Computed values

* LiBeBO3 in P-1, holes: HSE06+SOC (remark: The holes are so heavy that they may hop rather than move in bands, which the calculation assumes) maximum S²σ/τ at 300 K 20 ×10¹⁰ W/(m K² s), maximum S²σ/τ at 600 K 25 ×10¹⁰ W/(m K² s), maximum S²σ/τ at 900 K 25 ×10¹⁰ W/(m K² s)
* BaTb2PdO5 in P4/mbm, at 600 K: r2SCAN frequency ω at which the normalized cumulative κ_L of 100 nm grains reaches 50% 78 cm-1, frequency ω at which the normalized cumulative κ_L of 100 nm grains reaches 90% 388 cm-1
* Sc2SbTe in P4/mmm: PBEsol mean atomic volume 24.4 A^3/atom
* orthorhombic S4VW in Pmma, free-standing 2D crystal, 1-layer-thick film: rev-vdW-DF2 formation energy from the elements -0.92 eV atom⁻¹
* monoclinic AgAuNi2Sn4(010) slab in C2/m, film 4.1 angstroms in thickness: PBEsol (remark: doubtful) density of states N(E) averaged over approximately E_F ± 0.2 eV 0.545 states/eV per atom
* tetragonal AlGaIn2P4 in P-4m2: r2SCAN formation energy from the elements -0.48 eV atom⁻¹
* NaLiGeF6 in P312: PET-MAD-S 1.6 (machine-learned potential) lowest Γ-point phonon frequency excluding acoustic modes (imaginary reported as negative) 131.9 cm-1
* Sr3TeS2 in Immm, Cl on S's site, in the growth that favours it most: r2SCAN+rVV10 with HSE06 band edges formation energy with the Fermi level at midgap -1.17 eV
* CaMg2BiAs in P3m1: r2SCAN+rVV10 formation energy from the elements -0.88 eV atom⁻¹
* monoclinic Ba4I2SeTe in P2/m: r2SCAN+rVV10 Im ε_inter at ħω = 0.5 eV 9.9, Im ε_inter at ħω = 0.75 eV 4.2, Im ε_inter at ħω = 1 eV 1.7, Im ε_inter at ħω = 1.25 eV 0.94, Im ε_inter at ħω = 1.5 eV 0.70, Im ε_inter at ħω = 2 eV 0.55
* α-GeTe in R3m, Te on Ge's site: r2SCAN+rVV10 with HSE06 band edges (remark: further charges may be stable) zero-phonon line for electron capture in charge state +1 0.52 eV, structural relaxation energy after a defect of charge +1 captures an electron 0.17 eV, average phonon energy for electron capture in charge state +1 15 meV, Huang–Rhys factor (lower bound) for electron capture in the +1 charge state 11.1, classical CC-diagram barrier to nonradiative electron trapping by a defect of charge +1 0.17 eV, emission maximum assuming radiative electron capture by a center of charge +1 0.35 eV
* monoclinic Se3Zr in P21/m, Ni_Se defect (site 2 of 3), 1 out of 24: r2SCAN+rVV10 volume change per atom -0.528 %
* monoclinic Cd2PbSeTe2 in Cm: PET-OMat-S+D3(BJ) (machine-learned potential) mean atomic volume 35.9 A^3/atom
* rhombohedral AlCdSbTe in R3m, F_Te defect: r2SCAN+rVV10 with HSE06 band edges (+1/−1) CTL above the VBM 0.74 eV, (+1/−1) CTL below the CBM 1.03 eV
* orthorhombic Ag3CsPr2Te5 in Cmcm: r2SCAN+rVV10 shifted to the HSE06 gap (remark: 4f levels left out) calculated absorption edge offset above E_g 0.49 eV, direct-transition absorption onset at α = 10 × 10⁴ cm⁻¹ 2.38 eV, linear absorption coefficient (direct transitions, 589 nm) 3.4 per μm, maximum theoretical PV efficiency for a 0.5-micrometer-thick absorber (direct absorption only) 16.7 %
* monoclinic Au2BrCs4H in P2/m: r2SCAN+rVV10 hole effective mass along b 1.1 m_0, effective mass of holes at an angle of 9° to [10−1] 1.2 m_0, effective mass of holes at an angle of 10° to [101] 1.4 m_0
* Al2.533Sb1.467C3 in R-3m, disordered solid solution: r2SCAN (remark: The cell didn't keep the structure that is given, since its atoms moved up to 1.2 Å from their sites, so its values are those of a distorted form) ⟨Al–C⟩ bond length 2.14 Å, ⟨Sb–C⟩ bond length 2.49 Å
* cubic CrGa6La2(110) slab in Fm-3m, film 6.3 angstroms in thickness: r2SCAN (remark: not the ground state) average nearest-neighbor distance 2.710 Å, film thickness (nucleus to nucleus) 5.819 Å, smallest interatomic separation 2.504 Å
* monoclinic CaCu2O6Sr3 in Cm: r2SCAN+U formation energy relative to the convex hull 11 meV per atom, density 5.20 g/cm^3
* rhombohedral CaGa2O6Sn in R-3: r2SCAN calculated direct band gap with SOC 4.11 eV
* LaCuOS in P4/nmm: BLYP formation energy from the elements -2.10 eV atom⁻¹
* cubic Fr2I6NaPu in Fm-3m: r2SCAN+U average Fr Bader charge 0.87 e, average Na Bader charge 0.87 e, average Pu Bader charge 1.79 e, average I Bader charge -0.73 e
* tetragonal Co3Ni2Pt in I41/amd: PBEsol formation energy from the elements -0.03 eV atom⁻¹
* Mg2PAt in I-42d: PET-MAD-S 1.6+D3(BJ) (machine-learned potential) polycrystalline shear modulus in the Voigt-Reuss-Hill approximation 12.32 GPa, Hill Young's modulus E_H 32.55 GPa, C11 37.34 GPa, C12 24.07 GPa, C13 26.31 GPa, C33 48.85 GPa